{"compound": "In0.75Ga0.25Sb/In0.875Ga0.125Sb on In0.75Ga0.25Sb(001)", "method": "HSE06 with spin–orbit coupling", "CBO (In₀.₈₇₅Ga₀.₁₂₅Sb − In₀.₇₅Ga₀.₂₅Sb) [eV]": 0.023, "VBO (In₀.₇₅Ga₀.₂₅Sb − In₀.₈₇₅Ga₀.₁₂₅Sb) [eV]": -0.035, "calculated energy gap of In₀.₇₅Ga₀.₂₅Sb [eV]": 0.077, "calculated energy gap of In₀.₈₇₅Ga₀.₁₂₅Sb [eV]": 0.065}
{"compound": "AlGaN (Al content 18.75%)/AlGaN (Al content 75%) heterojunction grown on AlN(0001)", "method": "HSE06 with spin–orbit coupling", "CBO (Al₀.₇₅Ga₀.₂₅N − Al₀.₁₈₇₅Ga₀.₈₁₂₅N) [eV]": 0.732, "calculated energy gap of Al₀.₁₈₇₅Ga₀.₈₁₂₅N [eV]": 3.693, "calculated energy gap of Al₀.₇₅Ga₀.₂₅N [eV]": 5.042}
{"compound": "InGaSb (In content 43.75%)/AlSb heterojunction grown on In₀.₁₂₅Al₀.₈₇₅Sb(001)", "method": "HSE06 with spin–orbit coupling", "CBO (AlSb − In₀.₄₃₇₅Ga₀.₅₆₂₅Sb) [eV]": 0.674, "VBO (In₀.₄₃₇₅Ga₀.₅₆₂₅Sb − AlSb) [eV]": 0.509, "calculated energy gap of In₀.₄₃₇₅Ga₀.₅₆₂₅Sb [eV]": 0.279, "calculated energy gap of AlSb [eV]": 1.46}
{"compound": "SiGe (Ge content 90.625%)/Si heterojunction grown on Si(001)", "method": "HSE06 with spin–orbit coupling", "CBO (Si − Si₀.₀₉₃₇₅Ge₀.₉₀₆₂₅) [eV]": -0.343, "VBO (Si₀.₀₉₃₇₅Ge₀.₉₀₆₂₅ − Si) [eV]": 0.953, "calculated energy gap of Si₀.₀₉₃₇₅Ge₀.₉₀₆₂₅ [eV]": 0.513, "calculated energy gap of Si [eV]": 1.12}
{"compound": "CaHfO₃/YLuO₃ heterojunction grown on KTaO₃(001)", "method": "a dielectric-dependent hybrid with spin–orbit coupling", "remark": "this method failed a lab check: barrier for electrons", "CBO (YLuO₃ − CaHfO₃) [eV]": 0.639}
{"compound": "Al0.6875Ga0.3125N/In0.125Al0.875N on AlN(10−10)", "method": "HSE06 with spin–orbit coupling", "CBO (In₀.₁₂₅Al₀.₈₇₅N − Al₀.₆₈₇₅Ga₀.₃₁₂₅N) [eV]": -0.303, "calculated energy gap of Al₀.₆₈₇₅Ga₀.₃₁₂₅N [eV]": 4.865, "calculated energy gap of In₀.₁₂₅Al₀.₈₇₅N [eV]": 4.607}
{"compound": "β-AlIn0.25Ga0.75O3/β-(Al0.125Ga0.875)2O3 heterojunction grown on β-(Al0.125Ga0.875)2O3(001)", "method": "a dielectric-dependent hybrid with spin–orbit coupling", "CBO (β-(Al0.125Ga0.875)2O3 − β-AlIn0.25Ga0.75O3) [eV]": -0.313, "calculated energy gap of β-AlIn₀.₂₅Ga₀.₇₅O₃ [eV]": 5.753, "calculated energy gap of β-(Al0.125Ga0.875)2O3 [eV]": 5.297}
{"compound": "CaZr₀.₇₅Sn₀.₂₅O₃/KTaO₃ heterojunction grown on SrTiO₃(001)", "method": "a dielectric-dependent hybrid with spin–orbit coupling", "remark": "this method failed a lab check: barrier for electrons", "CBO (KTaO₃ − CaZr₀.₇₅Sn₀.₂₅O₃) [eV]": -2.562}
{"compound": "β-(Al₀.₆₂₅Ga₀.₃₇₅)₂O₃/β-AlGaO₃ heterojunction grown on β-AlGaO₃(010)", "method": "a dielectric-dependent hybrid with spin–orbit coupling", "CBO (β-AlGaO3 − β-(Al0.625Ga0.375)2O3) [eV]": -0.203, "calculated energy gap of β-(Al0.625Ga0.375)2O3 [eV]": 6.67, "calculated energy gap of β-AlGaO₃ [eV]": 6.41}
{"compound": "InAlP (In content 50%)/In₀.₂₅Ga₀.₇₅As₀.₆₈₇₅P₀.₃₁₂₅ heterojunction grown on GaAs(001)", "method": "HSE06 with spin–orbit coupling", "CBO (In₀.₂₅Ga₀.₇₅As₀.₆₈₇₅P₀.₃₁₂₅ − In₀.₅Al₀.₅P) [eV]": -0.200, "VBO (In₀.₅Al₀.₅P − In₀.₂₅Ga₀.₇₅As₀.₆₈₇₅P₀.₃₁₂₅) [eV]": -0.692, "calculated energy gap of In₀.₅Al₀.₅P [eV]": 2.20, "calculated energy gap of In₀.₂₅Ga₀.₇₅As₀.₆₈₇₅P₀.₃₁₂₅ [eV]": 1.31}
{"compound": "In0.75Al0.25P/In0.4375Ga0.5625As on In0.4375Ga0.5625As(110)", "method": "HSE06 with spin–orbit coupling", "CBO (In₀.₄₃₇₅Ga₀.₅₆₂₅As − In₀.₇₅Al₀.₂₅P) [eV]": -0.547, "VBO (In₀.₇₅Al₀.₂₅P − In₀.₄₃₇₅Ga₀.₅₆₂₅As) [eV]": -0.546, "calculated energy gap of In₀.₇₅Al₀.₂₅P [eV]": 1.80, "calculated energy gap of In₀.₄₃₇₅Ga₀.₅₆₂₅As [eV]": 0.708}
{"compound": "GeSn (Sn content 12.5%)/SiSn (Sn content 6.25%) heterojunction grown on Si₀.₅Ge₀.₅(001)", "method": "HSE06 with spin–orbit coupling", "CBO (Si₀.₉₃₇₅Sn₀.₀₆₂₅ − Ge₀.₈₇₅Sn₀.₁₂₅) [eV]": -0.408, "VBO (Ge₀.₈₇₅Sn₀.₁₂₅ − Si₀.₉₃₇₅Sn₀.₀₆₂₅) [eV]": 0.973, "calculated energy gap of Si₀.₉₃₇₅Sn₀.₀₆₂₅ [eV]": 0.859}